Computed values

With r2SCAN, we obtain for CaAg₂Au₄Ga in R-3m an EFG tensor eigenvalue Vzz for Ga of -5.51 ×10²¹ V/m², an asymmetry parameter of the electric field gradient at Ga of 0.00, a magnitude of the Ga quadrupole coupling constant of 22.8 MHz and a maximum gallium nuclear quadrupole resonance (NQR) frequency of 11.4 MHz.
With r2SCAN, we obtain for GdPdP in P63/mmc an EFG tensor eigenvalue Vzz for Gd of -0.91 ×10²¹ V/m², an asymmetry parameter of the electric field gradient at Gd of 0.00, a magnitude of the Gd quadrupole coupling constant of 28.0 MHz, a maximum gadolinium nuclear quadrupole resonance (NQR) frequency of 14.0 MHz, an EFG tensor eigenvalue Vzz for P of -2.72 ×10²¹ V/m² and an asymmetry parameter of the electric field gradient at P of 0.00.